- ZrTa2O7 (zirconium tantalum oxide) (space group Pnna): r²SCAN+rVV10 computed least direct gap 3.43 eV
- UBi2O6 (uranium bismuth oxide) (space group P-3m1), +3% biaxial strain in the (0001) plane: DFT (PBEsol) lowest optical phonon at the zone centre (negative if imaginary) 62.99 cm⁻¹, mean electronic relative permittivity 7.816, long-wavelength refractive index (mean over directions) 2.796, birefringence (extraordinary less ordinary index) -0.078
- Li2MgSi (lithium magnesium silicide) (space group P-43m): r2SCAN meta-GGA lattice thermal conductivity along a at 300 K by the Boltzmann equation in r2SCAN 3.50 W/(m K), lattice thermal conductivity along b at 300 K by the Boltzmann equation in r2SCAN 3.50 W/(m K), lattice thermal conductivity along c at 300 K by the Boltzmann equation in r2SCAN 3.50 W/(m K), free path beyond which half of the heat is carried at 300 K by the Boltzmann equation in r2SCAN 13.5 nm, mean lattice thermal conductivity with one isotope of each element at 300 K by the Boltzmann equation in r2SCAN 3.53 W/(m K), share of the heat-carrying phonons' scattering that is by four-phonon collisions at 300 K by the Boltzmann equation in r2SCAN 11.7 %
- stannite CuZn2GaSe4 (space group I-42m), interstitial H: r²SCAN with HSE06 band edges transition level above valence band (+1/-1) 1.24 eV, transition level below conduction band (+1/-1) 0.56 eV